[r²SCAN+rVV10] SnI2 (tin diiodide) (space group C2/m, #12), (201) facet, terminated by I over I and Sn, from the bulk band edges: surface electron affinity (EA) = 3.9 eV
[r²SCAN+rVV10] Ca2CdAs2 (space group Cmc21, #36), T = 600 K: κ_lat (a axis) = 1.4 W m-1 K-1, κ_L along b = 0.86 W m-1 K-1, LTC along the c-axis = 0.95 W m-1 K-1
[r²SCAN with spin–orbit coupling] TlBe2F5 (space group C2/c, #15), holes: 600 K Seebeck coefficient when doped to 1e+18 carriers per cubic centimeter = 830 μV K⁻¹, 600 K Seebeck coefficient when doped to 1e+19 carriers per cubic centimeter = 631 μV K⁻¹, 600 K Seebeck coefficient when doped to 1e+20 carriers per cubic centimeter = 433 μV K⁻¹, 600 K Seebeck coefficient when doped to 1e+21 carriers per cubic centimeter = 232 μV K⁻¹
[r²SCAN+U] CeCl2F (space group C2/c, #15): electron density-of-states effective mass = 37 m₀, conduction-band effective DOS at 300 K = 5.5e+21 cm^-3, separation between the lowest conduction band and the next one of the same spin = 0.01 eV, hole DOS effective mass = 35 m₀, N_V (300 K) = 5.1e+21 cm^-3, spacing between the uppermost valence band and the next one of like spin = 1.85 eV
[r2SCAN meta-GGA] glassy SiN (atomic ratio Si:N = 42.9:57.1), interstitial B, avg. over sites (remark: the same calculation in HSE06 failed its lab check in oxides; a learned potential made the glass): (3+/2+) level relative to the valence band maximum = 0.48 eV, (2+/1+) level relative to the valence band maximum = -0.08 eV, (3+/1+) level relative to the valence band maximum = 0.20 eV
[DFT (PBEsol)] Fe3PtN (space group Pm-3m): magnetic moment per atom = 1.6 μ_B/atom; vs observed: saturation moment per atom 1.55 μB
[r²SCAN with spin–orbit coupling] Ag2NiCr2S6 (space group C2/m, #12): anisotropy constant K = 0.047 MJ/m³, MAE = 0.031 meV per magnetic atom
[HSE06 with spin–orbit coupling] YBiSn2O7 (space group Imma, #74), holes: 300 K Seebeck coefficient when doped to 1e+18 carriers per cubic centimeter = 533 μV K⁻¹, 300 K Seebeck coefficient when doped to 1e+19 carriers per cubic centimeter = 336 μV K⁻¹, 300 K Seebeck coefficient when doped to 1e+20 carriers per cubic centimeter = 155 μV K⁻¹, 300 K Seebeck coefficient when doped to 1e+21 carriers per cubic centimeter = 50 μV K⁻¹
[r2SCAN meta-GGA] Sc4Rh2PdZn (space group R-3m, #166): Zn-site V_zz = 0.00 ×10²¹ V/m²
[HSEsol] CuPSe (space group Pmn21, #31): computed E_g = 0.0 eV
[r2SCAN meta-GGA] RbO3Br (space group R3m): V/N = 18 Å^3/atom
[r²SCAN+U] NaTiCl2F2 (space group C2/c, #15): largest on-site spin moment (sphere-integrated) = 0.66 μ_B, average spin splitting within 1 eV below the valence band maximum = 0.019 eV, mean spin-splitting energy over the first 1 eV of the unoccupied bands = 0.032 eV, relative energy of the lowest-lying non-altermagnetic spin structure (lowest altermagnet taken as zero) = 0.0 meV per magnetic atom
[PET-OMat-S (machine-learned potential)] ZrNb2Si2C5 (space group R3m, #160): lowest optical-branch frequency at the BZ center (negative for an imaginary mode) = 44.59 cm-1
[r2SCAN meta-GGA] Ti4AgGa5 (space group P4/mmm): plasma energy ħω_p = 4.25 eV, √⟨v_F²⟩ = 4.49 ×10⁵ m/s, ρ_0λ product = 12.7 ×10⁻¹⁶ Ω m², ħω_p,min = 3.43 eV, maximum Drude plasma frequency = 4.61 eV, product of bulk resistivity and mean free path (ρ_0λ) along the optimal axis = 10.9 ×10⁻¹⁶ Ω m²
[PBE0] A-type lanthana, Zr–vacancy complex (Zr(La)–V(La)) (remark: the host may rearrange around Zr_La–v_La(+1); the host may rearrange around Zr_La–v_La(0)): (1+/0) level relative to the valence band maximum = 1.16 eV
[r²SCAN with spin–orbit coupling] BaMgF4 (barium magnesium fluoride) (space group Cmcm, #63), holes (remark: The holes are so heavy that they may hop rather than move in bands, which the calculation assumes): maximum power factor per unit relaxation time (PF/τ) at 300 K = 16 ×10¹⁰ W/(m K² s), maximum power factor per unit relaxation time (PF/τ) at 600 K = 20 ×10¹⁰ W/(m K² s), maximum power factor per unit relaxation time (PF/τ) at 900 K = 21 ×10¹⁰ W/(m K² s)
[r²SCAN+rVV10 and r²SCAN] Ga2AlAsSe3 (space group Cm): strongest infrared line wavenumber = 281 cm-1, highest infrared intensity among the vibrational modes = 325 km/mol, infrared intensity sum = 1707 km/mol, maximum polar-mode LO frequency ω_LO = 431 cm-1
[r²SCAN+rVV10] Cs2NaInAt6 (space group Fm-3m, #225): distance to the convex hull = 49 meV/atom, ρ = 5.95 g/cm3, formation energy per atom including spin-orbit coupling = -0.961 eV atom⁻¹, Fermi-level density of states g(E_F) in the presence of SOC = 0.03 per eV per atom
[r²SCAN+SOC] SrCaAu2Zn2 (space group P21/c, #14), superlattice period 2 + 2 (remark: doubtful: it includes the strain energy of another functional's geometry): enthalpy of formation = -0.6 eV atom⁻¹
[r²SCAN+rVV10 with dielectric-dependent hybrid r²SCAN band edges] tetragonal InGaSb2(001) [zincblende (100)]/tetragonal CuInTe2(001) stack, lattice match 3 (remark: not checked against measurements): valence band step from the substrate to the film = 0.07 eV, conduction band step from the substrate to the film = -0.66 eV
[r²SCAN+rVV10] RbCeZnTe3 (space group Cmcm, #63): largest on-site spin moment (sphere-integrated) = 1.05 μ_B
[r²SCAN with spin–orbit coupling] LaWBO6 (space group P21, #4), holes: maximum power factor per unit relaxation time (PF/τ) at 300 K = 19 ×10¹⁰ W/(m K² s), maximum power factor per unit relaxation time (PF/τ) at 600 K = 35 ×10¹⁰ W/(m K² s), maximum power factor per unit relaxation time (PF/τ) at 900 K = 41 ×10¹⁰ W/(m K² s)
[r2SCAN meta-GGA] YbHgSn (space group P63mc, #186) (remark: metallic, and in good metals electrons carry most of the heat): ratio of bulk modulus to shear modulus = 2.15, longitudinal elastic wave velocity (v_l) = 2.88 km/s, transverse wave speed c_T = 1.54 km/s, mean sound speed = 1.72 km/s, Debye temperature = 174 K, κ_ph,min = 0.38 W m-1 K-1
[DFT (PBEsol)] Ca2Ir3Sn (space group R-3m, #166): N(E) within ~0.2 eV of E_F = 0.847 states/eV per atom